DFT results

| formula | symmetry | method | result |
|---|---|---|---|
| V2FePt2 | C2/m | r2SCAN + spin-orbit coupling | orbital magnetic moment of vanadium with spins along the b axis 0.012 μ_B |
| Co3Ru | P63/mmc | r2SCAN + spin-orbit coupling | m_L(Co) with spins along the c direction 0.095 μ_B; μ_orb of Co (spins ∥ a) 0.099 μ_B |
| AlCo2Y2 | Immm | r2SCAN + spin-orbit coupling | m_L(Y) with spins along the c direction -0.001 μ_B; m_L(Co) with spins along the c direction 0.070 μ_B |
| Ir2NiRh9 | P4/mmm | r2SCAN + spin-orbit coupling | μ_orb of Ni (spins ∥ a) 0.043 μ_B; μ_orb of Ir (spins ∥ a) 0.024 μ_B |
| Fe4NiPd15 | P4/mmm | r2SCAN + spin-orbit coupling | m_L(Ni) with spins along the c direction 0.074 μ_B; μ_orb of Ni (spins ∥ a) 0.088 μ_B |
| CoCu2Pt8 | C2/m | r2SCAN + spin-orbit coupling | orbital magnetic moment of copper with spins along the b axis -0.006 μ_B; orbital magnetic moment of copper with spins along [0.20 0 1] -0.003 μ_B |
| Ni2Pd6V | C2/m | r2SCAN + spin-orbit coupling | orbital magnetic moment of nickel with spins along the b axis 0.076 μ_B |
| Co17Ni12 | I-43m | r2SCAN + spin-orbit coupling | μ_orb of Ni (spins ∥ a) 0.048 μ_B |
| Fe4ScV | F-43m | r2SCAN + spin-orbit coupling | μ_orb of Sc (spins ∥ a) -0.003 μ_B; μ_orb of V (spins ∥ a) -0.038 μ_B; μ_orb of Fe (spins ∥ a) 0.038 μ_B |
| TiV7 | R-3m | r2SCAN + spin-orbit coupling | m_L(Ti) with spins along the c direction -0.008 μ_B; μ_orb of Ti (spins ∥ a) -0.009 μ_B |
| AuFeZr2 | P4/mmm | r2SCAN + spin-orbit coupling | m_L(Fe) with spins along the c direction 0.045 μ_B; μ_orb of Fe (spins ∥ a) 0.048 μ_B |
| Co2GaHf2 | Immm | r2SCAN + spin-orbit coupling | orbital magnetic moment of cobalt with spins along the b axis 0.072 μ_B; orbital magnetic moment of gallium with spins along the b axis 0.000 μ_B; μ_orb of Co (spins ∥ a) 0.053 μ_B; μ_orb of Ga (spins ∥ a) -0.002 μ_B |
| TaFe4 | I4/m | r2SCAN + spin-orbit coupling | m_L(Fe) with spins along the c direction 0.059 μ_B; μ_orb of Ta (spins ∥ a) -0.041 μ_B |
| MoMnGaC | P-6m2 | r2SCAN + spin-orbit coupling | m_L(Mo) with spins along the c direction -0.005 μ_B; μ_orb of Mo (spins ∥ a) -0.003 μ_B |
| F3Li2MnO | P41 | r2SCAN + spin-orbit coupling | μ_orb of Mn (spins ∥ a) -0.012 μ_B |
| Cr2CuO6 | P-1 | r2SCAN + spin-orbit coupling | orbital magnetic moment of copper with spins along [1 0.59 −0.55] 0.015 μ_B; orbital magnetic moment of chromium with spins along [1 0.59 −0.55] -0.012 μ_B; orbital magnetic moment of copper with spins along [0.06 0.99 1] 0.031 μ_B; orbital magnetic moment of chromium with spins along [0.06 0.99 1] -0.011 μ_B |